| Formula | Space group | Case | Theory | Remark | Result | experiment |
|---|---|---|---|---|---|---|
| InBPSb | R3m, rhombohedral | +3% (0001) biaxial strain | vdW-DF-C09 | - | direction-averaged hole mass mh (harmonic mean) 0.113 m0; strain energy Es 18.60 meV atom⁻¹; mean in-plane stress (negative in compression) 4.285 GPa | - |
| ZnO | - | +1% (0001) biaxial strain | AM05 | - | direction-averaged hole mass mh (harmonic mean) 0.434 m0; strain energy Es 1.342 meV atom⁻¹; mean in-plane stress (negative in compression) 2.096 GPa | unstrained ZnO (wurtzite, P63mc): hole mass 0.59 m_e |
| ordered Ga0.75Al0.25N | I-42m, tetragonal | - | GLLB-SC | - | direction-averaged hole mass mh (harmonic mean) 0.482 m0 | - |
| Mg3Cd2Be2ZnS8 | P2 | - | TPSS | doubtful | direction-averaged hole mass mh (harmonic mean) 0.661 m0 | - |
| NbTaK2O6 | R3m, rhombohedral | (0001) in-plane biaxial strain of +2.25%, no out-of-plane cell relaxation | DFT (PBE) | doubtful | direction-averaged hole mass mh (harmonic mean) 1.718 m0 | - |
| SnBr4 | P2_1/c, monoclinic | applied [010]–[001] shear of +2.25% | DFT-LDA | doubtful | direction-averaged hole mass mh (harmonic mean) 1.325 m0 | - |
| PtZrGe | F-43m, cubic | - | DFT (PBE) | - | direction-averaged hole mass mh (harmonic mean) 0.387 m0 | - |
| TeI2 | P4_2/mnm, tetragonal | - | TASK | - | direction-averaged hole mass mh (harmonic mean) 0.962 m0 | - |
| Ba2SrSn3O9 | P-3m1 | - | DFT-LDA | doubtful | direction-averaged hole mass mh (harmonic mean) 0.955 m0 | - |
| Ca6AsP2I3 | C2/m, monoclinic | - | DFT (PBEsol) | - | direction-averaged hole mass mh (harmonic mean) 0.612 m0; GH 22.36 GPa; Young's modulus (Voigt–Reuss–Hill average) 55.50 GPa; maximum phonon frequency at Γ (simulation cell) 272.0 cm-1; ΔH_mix relative to Ca2PI (R-3m) and Ca2AsI (R-3m) 0.491 meV atom⁻¹; Poisson's ratio (Hill) 0.241 | - |
| zinc-blende InP | F-43m | +1.5% biaxial strain in the (001) plane | DFT (PBEsol) | - | direction-averaged hole mass mh (harmonic mean) 0.087 m0; strain energy Es 3.026 meV atom⁻¹; mean in-plane stress (negative in compression) 1.269 GPa | unstrained InP (sphalerite, F-43m): hole mass 0.4 m_e |
| ordered Sc0.5Ga0.5N | R-3m, rhombohedral | +3% axial strain along [11-20] at fixed cross-section | DFT (PBEsol) | - | direction-averaged hole mass mh (harmonic mean) 0.587 m0; strain energy Es 11.23 meV atom⁻¹; σ (uniaxial, tension positive) 11.51 GPa | - |
| ZnHgSiSe2S2 | P-4, tetragonal | (110) in-plane biaxial strain of +3%, no out-of-plane cell relaxation | optB86b-vdW | - | direction-averaged hole mass mh (harmonic mean) 0.627 m0 | - |
| Al3Ga4N7 | R3m, rhombohedral | - | DFT-LDA | - | direction-averaged hole mass mh (harmonic mean) 0.636 m0 | - |
| trigonal Se | P3221 | - | DFT-LDA | doubtful: the gap is so narrow that the bands may be inverted | direction-averaged hole mass mh (harmonic mean) 0.142 m0 | hole mass 1.4 m_e (trigonal, density-of-states) |
| CdHgS2 | R3m | - | GLLB-SC | - | direction-averaged hole mass mh (harmonic mean) 0.214 m0 | - |
| CoZrP | F-43m, cubic | - | DFT (PBEsol) | - | direction-averaged hole mass mh (harmonic mean) 1.217 m0; GH 89.28 GPa; Young's modulus (Voigt–Reuss–Hill average) 230.5 GPa; elastic stiffness coefficient c11 319.8 GPa; elastic stiffness coefficient c12 115.4 GPa | - |
| CdZnSi2O6 | Cm, monoclinic | +1.5% (010) biaxial strain | PBE+D3 | doubtful | direction-averaged hole mass mh (harmonic mean) 0.852 m0 | - |
| TiSiO4 | F-43m, cubic | - | DFT (PBEsol) | doubtful | direction-averaged hole mass mh (harmonic mean) 1.637 m0 | - |
| HfSiC2 | P3m1, trigonal | -1.6% (0001) biaxial strain | TASK | - | direction-averaged hole mass mh (harmonic mean) 0.590 m0 | - |
| ordered AlAs0.5Sb0.5 | P-4m2, tetragonal | pressurized to 1 GPa | DFT (PBEsol) | - | direction-averaged hole mass mh (harmonic mean) 0.192 m0 | - |
| BiSeBr | Pnma, orthorhombic | keeping the BiSBr lattice | rVV10 | - | direction-averaged hole mass mh (harmonic mean) 0.511 m0 | - |
| GaSe | - | two-dimensional crystal, uniaxially strained by +1.5% along a shortest lattice vector | DFT (PBEsol) | - | direction-averaged hole mass mh (harmonic mean) 2.906 m0; strain energy Es 1.325 meV atom⁻¹; uniaxial stress as force per unit width (positive for tension) 1.018 N/m | - |
| rock-salt NaBr | Fm-3m | - | revTPSS | - | direction-averaged hole mass mh (harmonic mean) 1.038 m0 | - |